Simulation summary

[r²SCAN] Cu1 Ni1 Si2 Zr1 (space group I-4m2): bulk modulus K = 171 GPa
[r²SCAN] BaY2GeN4 (space group Cmcm): bulk modulus K = 134 GPa